Simulation summary

compound & symmetry & theory & remark & energy of mixing from ZnSnP2 and ZnSnSb2 in the I-42d structure [meV/atom] \\
\hline
ZnSnSbP & Cc & optB88-vdW & doubtful: it includes the strain energy of another functional's geometry & 22.77 \\